Q: What does r2SCAN meta-GGA give for orthorhombic Ir2FeHf3 (Cmmm)?
A: The distance to the convex hull is 49 meV/atom, the atomization energy per atom is 7.08 eV/atom, the electronic DOS g(EF) is 0.56 per eV per atom, the bare Sommerfeld coefficient is 7.98 mJ/(mol K²), the density is 15.96 g/cm^3 and the formation energy with SOC is -0.751 eV/atom.

Task: estimate the r2SCAN meta-GGA result for orthorhombic ZnPdLaCa (Amm2).
Answer: distance to the convex hull 21 meV/atom, atomization energy per atom 3.44 eV/atom, electronic DOS g(EF) 0.75 per eV per atom, bare Sommerfeld coefficient 7.08 mJ/(mol K²) and density 5.66 g/cm^3

Q: What does r2SCAN meta-GGA give for hexagonal SnAuSr (P-6m2)?
A: The distance to the convex hull is 21 meV/atom, the atomization energy per atom is 3.62 eV/atom, the electronic DOS g(EF) is 0.30 per eV per atom, the bare Sommerfeld coefficient is 2.16 mJ/(mol K²), the density is 8.19 g/cm^3 and the formation energy with SOC is -0.801 eV/atom.

Task: estimate the r2SCAN meta-GGA result for orthorhombic NiMgY (Pmma).
Answer: distance to the convex hull 23 meV/atom, atomization energy per atom 3.76 eV/atom, electronic DOS g(EF) 0.67 per eV per atom, bare Sommerfeld coefficient 4.74 mJ/(mol K²) and density 4.66 g/cm^3